First-principles data

At the r2SCAN meta-GGA level, lithium cyanide in Pnma, no. 62 (remark: doubtful: it relaxed to a cell whose proportions differ from the given one's by over 8%) shows a unit cell volume (Z = 4) of 201.5 Å³.
According to r2SCAN meta-GGA, W₂Mo in Fd-3m, no. 227 has a conventional cell volume (Z = 8) of 399.4 Å³.
At the r2SCAN meta-GGA level, Mg₃Pd₃In in R-3m, no. 166 shows a cell volume V (hexagonal axes) of 381.1 Å³ and a number of formula units Z of 3.
At the DFT (PBEsol) level, CaLaCd in I4mm shows a unit-cell volume of 187.9 Å³ and a number of atoms in the cell of 6.
At the DFT (PBEsol) level, K₂Na₂SnO₄ in C2/m, no. 12 shows a unit-cell volume of 286.1 Å³ and a number of formula units Z of 2.
According to SevenNet-0 (machine-learned potential), LiAgF₂ in P4/mmm, no. 123 has a volume of the unit cell of 49.90 Å³ and a number of atoms in the cell of 4.
At the AM05 level, Mo2IrAl9 in P312 shows a cell volume (12 atoms) of 178.1 Å³.
At the r2SCAN meta-GGA level, half-Heusler YPdSb in F-43m shows a cell volume (12 atoms) of 284.5 Å³.
According to SCAN+rVV10, CrV₂MoN₄ in P-3m1, no. 164 has a unit cell volume (Z = 1) of 69.60 Å³.
According to DFT (PBE), SnGeSiO₆ in P2, no. 3 has a unit cell volume (9 atoms) of 160.1 Å³.
At the DFT (PBEsol) level, diamond cubic silicon shows a cell volume V (8 atoms) of 160.6 Å³ and a volume per atom of 20.08 Å³.
According to rVV10, AlB2-type terbium diboride has a unit cell volume of 37.32 Å³ and a number of atoms in the cell of 3.
According to r2SCAN meta-GGA, Sr2IrZn in Amm2 has a cell volume V (Z = 2) of 222.6 Å³ and a volume per atom of 27.83 Å³.
According to PET-OMat-S (machine-learned potential), K2Hg3Ge2S8 in C2 has a volume of the unit cell of 839.5 Å³, a number of atoms in the cell of 30 and a volume per atom of 27.98 Å³.
According to PBE+D3(BJ), TiPS₃ in R-3, no. 148 has a cell volume V (hexagonal axes, 30 atoms) of 542.8 Å³.
At the PET-MAD-S 1.6+D3(BJ) (machine-learned potential) level, InB5N5P in Cm shows a conventional cell volume of 303.3 Å³ and a number of formula units Z of 2.
According to r2SCAN meta-GGA, RuPdGeSi in P2₁, no. 4 has a cell volume V (Z = 2) of 111.8 Å³.
According to r2SCAN meta-GGA, HfZrMo₂Si₂ in Pmc2₁, no. 26 has a unit cell volume (12 atoms) of 199.8 Å³ and a volume per atom of 16.65 Å³.
At the DFT (PBEsol) level, Zr₄CN₃ in Cmmm, no. 65 shows a conventional cell volume (Z = 2) of 192.4 Å³.
According to r2SCAN meta-GGA, TaW₂Ni₂C₃ in I4/mmm, no. 139 has a cell volume V of 171.8 Å³ and a number of formula units Z of 2.
According to r2SCAN+U+rVV10, Tl₃VI₆ in R3, no. 146 has a unit cell volume (hexagonal axes) of 1215 Å³ and a number of formula units Z of 3.
At the r2SCAN meta-GGA level, CaHo2ZrN4 in Fmm2 shows a volume of the unit cell of 445.1 Å³, a number of formula units Z of 4 and a volume per atom of 13.91 Å³.
According to DFT (PBEsol), MoCoNiSi₃ in R3m, no. 160 has a cell volume (hexagonal axes) of 241.4 Å³ and a number of atoms in the cell of 18.
At the PET-MAD-S 1.6 (machine-learned potential) level, ZnTiCl₆ in R-3, no. 148 shows a unit cell volume (hexagonal axes, 24 atoms) of 525.1 Å³ and a volume per atom of 21.88 Å³.